| Compound | Symmetry | System | Theory | Remark | Result |
|---|---|---|---|---|---|
| rhombohedral Pt6Al | R-3, rhombohedral | - | MS-PBEl | - | density of states N(E) averaged over approximately E_F ± 0.2 eV 0.809 states/eV per atom |
| tetragonal CdSnS2 | P4/mmm, tetragonal | - | optB88-vdW | - | density of states N(E) averaged over approximately E_F ± 0.2 eV 0.177 states/eV per atom; average Fermi velocity 6.629 10⁵ m/s |
| tetragonal CsNa2Au3 | P4/mmm, tetragonal | - | r2SCAN meta-GGA | - | density of states N(E) averaged over approximately E_F ± 0.2 eV 0.190 states/eV per atom |
| rhombohedral PtNi2Si4 | R-3m, rhombohedral | at a pressure of 3 GPa | HSE06 hybrid DFT | - | density of states N(E) averaged over approximately E_F ± 0.2 eV 0.208 states/eV per atom |
| FePt2Ni | P4/mmm | -0.5% biaxial strain in the (001) plane | r2SCAN+rVV10 | - | density of states N(E) averaged over approximately E_F ± 0.2 eV 0.597 states/eV per atom; average Fermi velocity 4.349 10⁵ m/s; spin polarization around the Fermi energy -54.18 %; largest local magnetic moment (spin contribution) 3.441 μB |
| hexagonal Au2In3 | P6_3/mmc, hexagonal | (0001) facet, 19.9 Å thick film | vdW-DF | doubtful | density of states N(E) averaged over approximately E_F ± 0.2 eV 0.466 states/eV per atom |
| Ti2Rh2Co3Ni | Fmmm | -1.2% uniaxial strain along [001] | HISS | - | density of states N(E) averaged over approximately E_F ± 0.2 eV 0.260 states/eV per atom; energy difference ΔE with respect to the unstrained lattice 1.539 meV/atom; σ_uniaxial (tensile > 0) -3.023 GPa |
| ScCuSn | P63mc | on the lattice of ScPtSn | DFT (PBEsol) | - | density of states N(E) averaged over approximately E_F ± 0.2 eV 0.247 states/eV per atom; unscreened plasma energy averaged over polarisation directions 2.158 eV; in-plane Drude plasma frequency 2.414 eV; ħω_p,c 1.523 eV; orientationally averaged ρλ figure of merit 49.16 10⁻¹⁶ Ω m²; (ρλ)_ab 40.29 10⁻¹⁶ Ω m² |
| NiSiP2 | P-4m2 | - | r2SCAN meta-GGA | - | density of states N(E) averaged over approximately E_F ± 0.2 eV 0.394 states/eV per atom; average Fermi velocity 5.241 10⁵ m/s; unscreened plasma energy averaged over polarisation directions 4.339 eV; in-plane Drude plasma frequency 4.612 eV; ħω_p,c 3.733 eV; orientationally averaged ρλ figure of merit 14.98 10⁻¹⁶ Ω m² |
| MgMn2HgTe4 | Pm | - | BLYP | not the ground state | density of states N(E) averaged over approximately E_F ± 0.2 eV 0.080 states/eV per atom; spin polarization around the Fermi energy -7.29 %; largest local magnetic moment (spin contribution) 4.250 μB |
| tetragonal Ta2W | I4/mmm, tetragonal | - | LDA+SOC | - | density of states N(E) averaged over approximately E_F ± 0.2 eV 0.914 states/eV per atom; average Fermi velocity 5.460 10⁵ m/s |
| AlB2-type magnesium diboride | - | - | MGGAC | - | density of states N(E) averaged over approximately E_F ± 0.2 eV 0.210 states/eV per atom; average Fermi velocity 8.618 10⁵ m/s |